tetragonal CsAuBr3 perovskite [I4/mmm], electrons | r2SCAN with spin–orbit coupling (remark: The undoped crystal's own electrons and holes change the coefficient by 10 μV/K or more up to 10¹⁹ per cm³ at 600 K and up to 10¹⁹ at 900 K, and the second set's often at heavier doping and lower temperature too. Those values hang on the gap, and on giving electrons and holes the same relaxation time. r2SCAN usually makes a gap too narrow. HSE06 gives these bands a gap of 0.72 eV) | Seebeck coefficient at 900 K and a carrier concentration of 1e+18 cm⁻³: -30 uV/K | Seebeck coefficient at 900 K and a carrier concentration of 1e+19 cm⁻³: -152 uV/K | Seebeck coefficient at 900 K and a carrier concentration of 1e+20 cm⁻³: -199 uV/K | Seebeck coefficient at 900 K and a carrier concentration of 1e+21 cm⁻³: -53 uV/K
NaZn(SO4)F [C2/c], electrons | HSE06 with spin–orbit coupling | Seebeck coefficient at 900 K and a carrier concentration of 1e+18 cm⁻³: -548 uV/K | Seebeck coefficient at 900 K and a carrier concentration of 1e+19 cm⁻³: -352 uV/K | Seebeck coefficient at 900 K and a carrier concentration of 1e+20 cm⁻³: -167 uV/K
SrYAgTe<sub>2</sub>Se [No. 63], hole carriers | r2SCAN with spin–orbit coupling (remark: The undoped crystal's own electrons and holes change the coefficient by 10 μV/K or more up to 10¹⁸ per cm³ at 900 K, and the second set's often at heavier doping and lower temperature too. Those values hang on the gap, and on giving electrons and holes the same relaxation time. r2SCAN usually makes a gap too narrow. HSE06 gives these bands a gap of 1.37 eV) | Seebeck coefficient at 900 K and a carrier concentration of 1e+18 cm⁻³: 599 uV/K | Seebeck coefficient at 900 K and a carrier concentration of 1e+19 cm⁻³: 414 uV/K | Seebeck coefficient at 900 K and a carrier concentration of 1e+20 cm⁻³: 227 uV/K | Seebeck coefficient at 900 K and a carrier concentration of 1e+21 cm⁻³: 82 uV/K
CuPt-ordered GaAs<sub>0.5</sub>P<sub>0.5</sub>, hole carriers | r2SCAN with spin–orbit coupling | Seebeck coefficient at 900 K and a carrier concentration of 1e+18 cm⁻³: 628 uV/K | Seebeck coefficient at 900 K and a carrier concentration of 1e+19 cm⁻³: 431 uV/K | Seebeck coefficient at 900 K and a carrier concentration of 1e+20 cm⁻³: 248 uV/K | Seebeck coefficient at 900 K and a carrier concentration of 1e+21 cm⁻³: 107 uV/K